Computed values

- tetragonal RhCrSbO₆ (P4₂nm, No. 102): HSE06 hybrid DFT computed direct band gap 1.35 eV